formula & space group & functional & remark & net magnetic moment [μB/formula unit] \\
\hline
Zr$_{2}$Mn$_{4}$P$_{3}$ & Amm2 & r²SCAN & - & 12.94 \\
Cs$_{2}$CuVTe$_{4}$ & Fddd & r2SCAN+rVV10 & - & 0.00 \\
LiCr$_{2}$NbVO$_{8}$ & Cc & r2SCAN+U & the magnetic order is undecided & 0.00 \\
Ni$_{4}$MnCu$_{3}$ & Fmm2 & LDA & another spin order may be lower & 4.79 \\
KCo$_{2}$Ge$_{2}$ & I4/mmm & r²SCAN & - & 0.00 \\
TaFeAl$_{2}$ & R3m & r²SCAN & the magnetic order is undecided & 0.00 \\
Cs$_{2}$Tl$_{2}$PdSn$_{2}$Te$_{9}$ & P4$_{2}$/mcm & r2SCAN+rVV10 & - & 0.00 \\
Sr$_{8}$Ca$_{7}$PdO$_{16}$ & P$\bar{1}$ & r2SCAN0 & - & 0.00 \\
dicobalt silicide (Co$_{2}$Si) & Fm$\bar{3}$m & r²SCAN & other calculations of this phase find no net moment & 0.92 \\
MgVI$_{4}$ & P2/m & HLE17 & another spin order may be lower & 3.0 \\
Ba$_{2}$CoNiSb$_{2}$ & P$\bar{6}$m2 & PBEsol+SOC & another spin order may be lower & 1.51 \\
Ho$_{3}$O$_{2}$Se & P$\bar{3}$m1 & r²SCAN & 4f moments left out & 0.00 \\